DFT results

crystal  symmetry  functional  remark  total spin moment [μB per formula unit]
Fe$_4$Pd$_5$  I4/mmm, tetragonal  DFT (PBEsol)  -  13.06
Be2GeSiN4  I-4  DFT (r2SCAN)  -  0.00
BiFe$_2$O$_6$Sc  R3, rhombohedral  LAK  other calculations of this phase find no net moment  6.0
Li4Sr2CaSi2N6  C2/m  HSEsol  -  0.00
Cu$_3$Ni  Cmmm, orthorhombic  DFT (r2SCAN)  -  0.33
In$_3$O$_6$Sc  Ia$\bar{3}$, cubic  DFT (r2SCAN)  -  0.00
BaFe$_4$O$_7$Yb  P2$_1$, monoclinic  r2SCAN+U  -  0.00
GaNi$_{14}$Si  P4/mmm, tetragonal  DFT (r2SCAN)  -  8.04